Simulation summary

[r2SCAN meta-GGA] ScCoC2 [P4/nmm]: cell volume V = 80.00 Å³, number of atoms in the cell = 8
[DFT (PBEsol)] B2 ScRu: volume of the conventional unit cell = 31.76 Å³, number of formula units Z = 1
[r2SCAN meta-GGA] PbAlO(BO₃) [Pnma, orthorhombic]: volume of the conventional unit cell (Z = 4) = 324.5 Å³
[r2SCAN meta-GGA] Ni-Pd compound NiPd [R-3m, rhombohedral]: conventional cell volume (hexagonal axes, Z = 6) = 155.8 Å³
[DFT-LDA] Al₂CTe [I-42d, tetragonal]: volume of the conventional unit cell (Z = 4) = 288.7 Å³
[MACE-MPA-0 (machine-learned potential)] yttrium hafnium titanium oxide (Y₂HfTiO₇) [Cm, monoclinic]: volume of the conventional unit cell = 350.6 Å³, number of formula units Z = 2, volume per atom = 15.94 Å³
[DFT-LDA] sodium tin arsenide (NaSn₂As₂) [R-3m, rhombohedral]: unit-cell volume (hexagonal axes) = 369.8 Å³, number of atoms in the cell = 15, volume per atom = 24.65 Å³
[DFT (PBEsol)] AlTaNb2W4 [C2/m]: cell volume V = 259.2 Å³, number of formula units Z = 2
[vdW-DF-cx] magnesium zinc arsenide (Mg₂ZnAs₂) [P3m1, trigonal]: unit cell volume = 101.3 Å³, number of atoms in the cell = 5
[r2SCAN meta-GGA] MgAg5Au5 [P-1]: volume of the conventional unit cell = 200.4 Å³, number of atoms in the cell = 11
[PET-OMat-S (machine-learned potential)] Al₂CS [P-4m2, tetragonal]: unit-cell volume (Z = 1) = 61.90 Å³
[r2SCAN+rVV10] wurtzite InBi: unit-cell volume (Z = 2) = 151.4 Å³
[HSE12s] CaCrF6 [R-3] (remark: doubtful: it relaxed to a cell whose proportions differ from the given one's by over 8%): cell volume V (hexagonal axes, Z = 3) = 394.1 Å³
[SevenNet-l3i5 (machine-learned potential)] GaBAsSb [P3m1, trigonal]: volume of the unit cell = 79.04 Å³, number of formula units Z = 1
[GFN1-xTB (tight binding)] Ag [I4/mmm, tetragonal] (remark: doubtful: it relaxed to a cell whose proportions differ from the given one's by over 8%): unit-cell volume = 38.26 Å³, number of atoms in the cell = 2
[DFT (PBEsol)] ZnTh₂HfP₂N₈ [C2, monoclinic]: unit-cell volume (28 atoms) = 340.5 Å³
[r2SCAN meta-GGA] La-Ru-Ag-Zn compound La₂RuAgZn [P2₁/m, monoclinic]: unit cell volume = 242.9 Å³, number of atoms in the cell = 10
[PET-MAD-S 1.6 (machine-learned potential)] Sn₂Si₃CGe₄ [Cm, monoclinic]: unit cell volume (20 atoms) = 422.4 Å³
[DFT (PBEsol)] molybdenum technetium hydride (Mo₂TcH) [P-3m1, trigonal]: unit-cell volume = 46.96 Å³, number of formula units Z = 1
[rVV10] magnesium cadmium oxide (MgCdO₂) [P4/mmm, tetragonal]: unit-cell volume (4 atoms) = 48.41 Å³
[r2SCAN meta-GGA] Ti-Mo-In compound Ti₂MoIn [Fm-3m, cubic]: conventional cell volume (Z = 4) = 273.8 Å³, volume per atom = 17.11 Å³
[r2SCAN meta-GGA] Ca2PdGe2 [C2/m]: unit cell volume (20 atoms) = 435.8 Å³
[revPBE+D3(BJ)] In₂PBr [Pmn2₁, orthorhombic]: volume of the unit cell = 214.4 Å³, number of atoms in the cell = 8, volume per atom = 26.80 Å³
[PET-OMAD-S (machine-learned potential)] TaSiC2 [P63mc]: unit cell volume = 195.2 Å³, number of formula units Z = 4, volume per atom = 12.20 Å³
[DFT (PBEsol)] MgIn2GeN4 [I-4]: unit-cell volume (16 atoms) = 215.9 Å³
[r2SCAN+rVV10] AgIn₃Sb₂Te₂ [P-4m2, tetragonal]: unit cell volume (Z = 1) = 272.6 Å³, volume per atom = 34.08 Å³
[MACE-MPA-0 (machine-learned potential)] HfGe2 [Cmcm]: conventional cell volume = 214.1 Å³, number of formula units Z = 4
[DFT (PBEsol)] GaInN2 [Cmmm]: unit-cell volume = 353.6 Å³, number of formula units Z = 8
[r2SCAN meta-GGA] strontium aluminum carbide (SrAl₂C₂) [P6₃/mmc, hexagonal]: cell volume V = 140.5 Å³, number of atoms in the cell = 10, volume per atom = 14.05 Å³
[DFT (PBE)] ScZn₂Se₃F [P-6m2, hexagonal]: unit cell volume = 125.4 Å³, number of formula units Z = 1, volume per atom = 17.92 Å³
[PET-OMAD-S (machine-learned potential)] MgCd3S2Se2 [Fmm2]: unit cell volume = 826.3 Å³, number of formula units Z = 4
[vdW-DF-cx] Li₂HI [P4/mmm, tetragonal]: cell volume V = 85.09 Å³, number of formula units Z = 1, volume per atom = 21.27 Å³